{"formula": "Mg5S2SeTe2", "sg": "Cm", "xc": "DFT (r2SCAN)", "cell volume per atom [A^3/atom]": 27.4}
{"formula": "CuAg5Zn2", "sg": "Amm2", "xc": "DFT (r2SCAN)", "unscreened Drude plasma energy [eV]": 8.14, "lowest of the three principal unscreened plasma energies [eV]": 7.62, "localized surface plasmon resonance quality factor −ε1/ε2 at 633 nm": 4.2, "fraction of incident sunlight absorbed by an opaque specimen [%]": 13, "visible light transmittance of a 10 nm film [%]": 44, "spectral width of the hyperbolic regime [eV]": 0.00}
{"formula": "SiS2", "sg": "Pna21", "case": "-0.75% biaxial strain in the (001) plane", "xc": "PET-OMAD-S (machine-learned potential)", "lowest q = 0 optical phonon frequency ν_opt (minus sign if imaginary) [1/cm]": 76.55}
{"formula": "Sr5V3O14", "sg": "P6_3/m", "case": "300 K", "xc": "DFT (r2SCAN)", "size of cubic forces relative to harmonic forces in per cent for classical thermal motion": 16, "percentage share of four-phonon interactions in the scattering of heat-conducting phonons": 21, "percentage contribution of tunneling to thermal conductivity": 43}